| Formula | Space group | Case | Functional | Remark | Net moment [μB/atom] |
|---|---|---|---|---|---|
| Dy2GeTe | #141 | - | PBE | 4f moments left out | 0.0 |
| CsLaZnTe3 | #63 | - | r2SCAN | - | 0.0 |
| KSmSn | #129 | - | r2SCAN | 4f moments left out | 0.0 |
| CaRu3B2 | #191 | - | PBEsol | - | 0.0 |
| B2AsS | #164 | - | r²SCAN+rVV10 | - | 0.0 |
| Li3CuCl2 | #129 | - | optB86b-vdW | - | 0.0 |
| NbBr5 | #2 | - | r²SCAN+rVV10 | - | 0.0 |
| Y6Al2As7 | #148 | - | r2SCAN | - | 0.0 |
| ordered VTa0.5Nb0.5O4 | #44 | AFM, alternating (001) planes | PBEsol | - | 0.0 |
| Ca2BN2(N3) | C2/m | - | HSE06 | - | 0.0 |
| NaAgTe6 | #65 | - | r²SCAN+rVV10 | - | 0.0 |
| LaOs3Al2 | #191 | - | PBE | - | 0.0 |